First-principles data

[PET-OMAD-S (machine-learned potential)] Ta2Nb4CN5 [C2/m]: cell volume V = 252.1 Å³, number of atoms in the cell = 24, volume per atom = 10.51 Å³
[MS2] aluminium bromide [P21/c] (remark: it relaxed far from the starting structure): cell volume V = 664.5 Å³, number of formula units Z = 4, volume per atom = 41.53 Å³